## rock-salt GaN (Fm-3m)
LDA results
volume of the conventional unit cell (8 atoms): 73.36 Å³

## SrPb4Se5 (Immm)
GGA-PBEsol results
unit cell volume (20 atoms): 573.7 Å³